DFT results

According to r2SCAN, monoclinic Cd2HLiO7Se2 [P2_1/c] has a nearest-neighbour H–O distance of 0.97 angstrom, a nearest-neighbour Se–O distance of 1.70 angstrom, a nearest-neighbour Li–O distance of 1.92 angstrom and a nearest-neighbour Cd–O distance of 2.25 angstrom.
At the r2SCAN level, tetragonal CuFLaP [P4/nmm] shows a L* (CIELAB colour) of 69, a CIELAB a* (+ red, − green) of 0.00, a color parameter b* of -6 and a C*ab of 6.
At the r2SCAN+rVV10 level, monoclinic Cl4HgKRb [P2_1/m] shows a Cl 3p electron count per atom (filled states) of 5.7 and a Cl 3p-band center vs. VBM (occupied states) of -1.24 eV.
According to r2SCAN, monoclinic strontium selenite [P2_1/c] has an electron effective mass at 4° from the normal to the bc plane of 0.70 m₀, an electron effective mass along [010] of 2.2 m₀ and an electron m* at 4° relative to the c axis of 2.4 m₀.